| Formula | Space group | System | Functional | Cell volume per atom [Å^3/atom] |
|---|---|---|---|---|
| orthorhombic Sr$_{2}$NiGe$_{3}$ | Pmm2, no. 25 | - | DFT (r2SCAN) | 23.6 |
| Cs2AgAuTiS4 | C222 | at 0.5 GPa | DFT (PBEsol) | 26.0 |